Computed values

Ti4K4OI12 [Cm]
functional: r²SCAN+U+rVV10
spacing between the uppermost valence band and the next one of like spin: 0.03 eV